First-principles data

According to r²SCAN, In4GaSb5 (space group R3m) (remark: doubtful: two programs disagree under PBEsol) has a c-axis component of the lattice thermal conductivity tensor at 300 K of 10.31 W/(m K).